- orthorhombic O4 Pt1 Rh1 in Cmmm, #65: MACE-MPA-0 (machine-learned potential) unit-cell volume 133.7 Å³, number of formula units Z 2
- C4H5N3O5 in Cmc21: r2SCAN+rVV10 unit-cell volume 622.2 Å³, number of formula units Z 4